r2SCAN+U+rVV10 predicts that MgCoBr4 (C2/m) has a mean combined spin moment of each Co atom and the polarization it induces of 3 μB.
r2SCAN+rVV10 gives GdYO2Br2 (P4mm) a mean combined spin moment of each Gd atom and the polarization it induces of 7 μB.